r²SCAN predicts that Ga$_3$Zn$_4$AgLa$_2$ [P$\bar{4}$m2] has an unscreened intraband plasma energy of 4.53 eV, an unscreened plasma energy (minimum over polarisation directions) of 4.20 eV, an energy of the lowest plasmon mode of 12.93 eV, a total solar absorptance of an opaque surface of 40 %, a visible transmittance T$_{vis}$ at a film thickness of 10 nm of 22 % and a bandwidth of hyperbolic dispersion of 0.00 eV.

r²SCAN gives TaAl [Cmcm] an unscreened intraband plasma energy of 4.81 eV, an unscreened plasma energy (minimum over polarisation directions) of 4.41 eV, an energy of the lowest plasmon mode of 19.25 eV, a total solar absorptance of an opaque surface of 44 %, a visible transmittance T$_{vis}$ at a film thickness of 10 nm of 22 % and a bandwidth of hyperbolic dispersion of 0.00 eV.